{"formula": "MgCu6In intermetallic", "sg": "P-6m2", "xc": "OFR2", "conventional cell volume [Å³]": 105.6, "number of atoms in the cell": 8}
{"formula": "TlV3S5 (thallium vanadium sulfide)", "sg": "C2/m", "xc": "r2SCAN", "conventional cell volume (Z = 4) [Å³]": 690.8, "volume per atom [Å³]": 19.19}
{"formula": "PbSeTe3Zn3", "sg": "Amm2", "xc": "r2SCAN", "conventional cell volume (Z = 2) [Å³]": 489.6}
{"formula": "Ge2STe", "sg": "P4/mmm", "xc": "r2SCAN", "conventional cell volume [Å³]": 93.50, "number of formula units Z": 1, "volume per atom [Å³]": 23.38}
{"formula": "MgZrAg intermetallic", "sg": "P4/nmm", "xc": "r2SCAN+SOC", "conventional cell volume (6 atoms) [Å³]": 122.3}
{"formula": "D022 titanium trialuminide", "xc": "LDA", "conventional cell volume [Å³]": 121.0, "number of atoms in the cell": 8, "volume per atom [Å³]": 15.13}
{"formula": "SrMgPd2Hg intermetallic", "sg": "F222", "xc": "PBEsol", "conventional cell volume [Å³]": 435.0, "number of formula units Z": 4}
{"formula": "Chevrel-phase Mo6PuSe8", "xc": "r2SCAN", "conventional cell volume (hexagonal axes) [Å³]": 937.3, "number of atoms in the cell": 45}
{"formula": "C5H10CdN4O4S2", "sg": "P212121", "xc": "r2SCAN+D4", "remark": "doubtful: the cell isn't fully relaxed", "conventional cell volume [Å³]": 1127, "number of formula units Z": 4, "volume per atom [Å³]": 10.83}
{"formula": "AsAu2PSe8", "sg": "P1", "xc": "vdW-DF-cx", "conventional cell volume (12 atoms) [Å³]": 341.8}
{"formula": "Ge3Hf3N8", "sg": "R-3m", "xc": "PBEsol", "conventional cell volume (hexagonal axes) [Å³]": 487.3, "number of atoms in the cell": 42, "volume per atom [Å³]": 11.60}
{"formula": "C28H2O10N28S4", "sg": "P-1", "xc": "HSE06+D3", "conventional cell volume (Z = 1) [Å³]": 907.2, "volume per atom [Å³]": 12.60}
{"formula": "WTa2", "sg": "P-3m1", "xc": "LDA", "conventional cell volume [Å³]": 49.40, "number of formula units Z": 1, "volume per atom [Å³]": 16.47}
{"formula": "CsLiI2 (cesium lithium iodide)", "sg": "Cmc21", "xc": "r2SCAN+rVV10", "conventional cell volume (32 atoms) [Å³]": 1262}
{"formula": "scheelite strontium tungsten oxide", "xc": "r2SCAN", "conventional cell volume [Å³]": 354.0, "number of atoms in the cell": 24, "volume per atom [Å³]": 14.75}
{"formula": "Cd4ZnS5 (cadmium zinc sulfide)", "sg": "Imm2", "xc": "HSE06", "conventional cell volume [Å³]": 486.5, "number of formula units Z": 2}
{"formula": "rutile GeO2", "sg": "P42/mnm", "xc": "rigid-ion Morse (force field)", "conventional cell volume (6 atoms) [Å³]": 56.42}
{"formula": "GaHSe", "sg": "P1", "xc": "rVV10", "conventional cell volume (6 atoms) [Å³]": 129.7}
{"formula": "AgCuAl4 intermetallic", "sg": "P4/mmm", "xc": "PET-OMat-S (machine-learned potential)", "conventional cell volume (Z = 1) [Å³]": 104.8}
{"formula": "Fe4Ni5 intermetallic", "sg": "I4/mmm", "xc": "MACE-MPA-0 (machine-learned potential)", "conventional cell volume (Z = 2) [Å³]": 205.7, "volume per atom [Å³]": 11.43}
{"formula": "CGeSc2Ti", "sg": "P4/mmm", "xc": "PBEsol", "conventional cell volume [Å³]": 79.38, "number of atoms in the cell": 5}
{"formula": "TiTaBi intermetallic", "sg": "P4/nmm", "xc": "r2SCAN", "conventional cell volume [Å³]": 135.2, "number of formula units Z": 2, "volume per atom [Å³]": 22.54}
{"formula": "Se3TeZr2", "sg": "P3m1", "xc": "r2SCAN+D3(BJ)", "conventional cell volume [Å³]": 161.0, "number of formula units Z": 1}
{"formula": "Cs3KH4 (cesium potassium hydride)", "sg": "Cmmm", "xc": "PET-OMat-S (machine-learned potential)", "conventional cell volume (16 atoms) [Å³]": 492.6}
{"formula": "B2NP", "sg": "P-4m2", "xc": "LDA", "conventional cell volume (Z = 1) [Å³]": 33.83}
{"formula": "Br4I2Na2Pt", "sg": "P-1", "xc": "LDA", "conventional cell volume (9 atoms) [Å³]": 250.5, "volume per atom [Å³]": 27.84}
{"formula": "C2O6Sn", "sg": "C222", "xc": "SevenNet-0 (machine-learned potential)", "conventional cell volume [Å³]": 200.2, "number of atoms in the cell": 18, "volume per atom [Å³]": 11.12}
{"formula": "LaTh", "sg": "P4/mmm", "xc": "r2SCAN", "conventional cell volume (Z = 1) [Å³]": 67.58, "volume per atom [Å³]": 33.79}
{"formula": "TiVMoCo intermetallic", "sg": "F-43m", "xc": "optB88-vdW", "conventional cell volume [Å³]": 217.8, "number of formula units Z": 4}
{"formula": "HfTaC2 (hafnium tantalum carbide)", "sg": "P4/nmm", "xc": "PBEsol", "conventional cell volume [Å³]": 92.21, "number of atoms in the cell": 8}
{"formula": "terbium scandate (TbScO3)", "sg": "Pnma", "xc": "revTPSS", "conventional cell volume [Å³]": 247.0, "number of formula units Z": 4, "volume per atom [Å³]": 12.35}
{"formula": "Na2SnTeO6", "sg": "R3", "xc": "SevenNet-l3i5 (machine-learned potential)", "conventional cell volume (hexagonal axes) [Å³]": 412.6, "number of formula units Z": 3}